Simulation summary

Crystal  Space group  Method  Result
AgAu2Ni3Sb2  No. 38  PET-OMat-S (machine-learned potential)  unit cell volume 276.1 Å³; number of formula units Z 2; volume per atom 17.26 Å³
Sn2Mo  No. 180  DFT (r2SCAN)  unit-cell volume (9 atoms) 175.2 Å³; volume per atom 19.46 Å³
Sb3AlP4  No. 115  DFT-PBE  volume of the unit cell 212.1 Å³; number of formula units Z 1
Co3Ca2O8  No. 166  r2SCAN+U  conventional cell volume (hexagonal axes) 436.0 Å³; number of formula units Z 3
TcLa2O5  No. 87  DFT (r2SCAN)  unit cell volume (32 atoms) 477.4 Å³
Sr4As2ClBr  P2/m  DFT (r2SCAN)  volume of the conventional unit cell 258.5 Å³; number of atoms in the cell 8
AgTiF6  P-1  DFT (r2SCAN)  volume of the unit cell (Z = 1) 110.8 Å³
AlNi6Ta  No. 123  DFT-PBEsol  unit-cell volume (8 atoms) 91.06 Å³; volume per atom 11.38 Å³
GaIn3PSb3  No. 8  DFT-PBEsol  cell volume (16 atoms) 489.7 Å³
NiPd12In3  P4/mmm  DFT (r2SCAN)  unit cell volume (Z = 1) 248.0 Å³
SnHg2SiP4  No. 82  r2SCAN+SOC  cell volume 369.1 Å³; number of formula units Z 2; volume per atom 23.07 Å³
InCuGe2P4  No. 82  DFT (r2SCAN)  volume of the unit cell (Z = 2) 329.6 Å³